1. cubic Ga1 Mn1 (space group Pm-3m): r²SCAN+SOC (remark: another spin order may be lower) magnetic moment per formula unit 3.45 μB